Simulation summary

PBEsol run on monoclinic AlC3Mg2Nb6 (Cm) (remark: doubtful: it relaxed to a cell whose proportions differ from the given one's by over 8%) finished: volume of the conventional unit cell (24 atoms) = 364.2 Å³, volume per atom = 15.18 Å³
PET-OMat-S (machine-learned potential) run on rhombohedral KLiNaP (R3m) finished: volume of the conventional unit cell (hexagonal axes) = 321.1 Å³, number of atoms in the cell = 12